DFT results

We ran r²SCAN on NbTiO4 (#18) and found that its maximum on-site magnetic moment is 0.32 Bohr magnetons, its saturation magnetization is 0.18 T, its abs((N_↑ − N_↓)/(N_↑ + N_↓)) at EF is 100 % and its energy gain of the FM state over the most stable alternative spin configuration is 22 meV per magnetic atom.
We ran MN15-L on VTiS3Se (#8) and found that its density of electronic states g(E) within roughly 0.2 eV on either side of the Fermi level is 0.347 states/eV per atom, its spin polarisation in the vicinity of the Fermi level is 82.66 % and its largest atomic spin magnetic moment is 1.478 Bohr magnetons.
When NbMnBa2O6 (#139) is calculated with r²SCAN+U, the rms displacement of O along c at 298 K is 0.087 Å and the rms displacement of O perpendicular to c at 298 K is 0.079 Å.
We ran r²SCAN + spin-orbit coupling on Mg2Ca2As2O (#139) and found that its ni(900 K) is 1.5e+16 per cm³.
We ran GGA-PBEsol on CuZn5SiO8 (#71) and found that its volume per atom is 10 Å³/atom.
We ran the study of adsorption in HSE06 (starting from r²SCAN+rVV10's structures) on a GaCd2CuTe4(102) slab (#121) and found that its HSE06 ΔE_ads(O) is 1.71 eV, its HSE06 ΔE_ads(S) is 0.63 eV and its difference in adsorption energies (O minus S) at the HSE06 level is 1.08 eV.
When ordered LuFe2Ge0.5Si0.5C (#38) is calculated with r²SCAN, the density ρ is 8.68 g cm⁻³, the energy relative to competing phases is 10 meV atom⁻¹, the energy of cohesion is 5.51 eV/atom and the Fermi-level density of states is 0.18 per eV per atom.
When InMg2NaF8 (#65) is calculated with HSE, the calculated band gap is 7.3 eV.